Computed values

yttrium nickel borocarbide in I4/mmm by PBE → DOS within ~0.2 eV of EF 0.505 states/eV per atom